Simulation summary

SevenNet-0 (machine-learned potential) gives the barium indium iron fluoride BaInFeF6 [#156] a volume of the unit cell of 142.4 Å³ and a number of atoms in the cell of 9.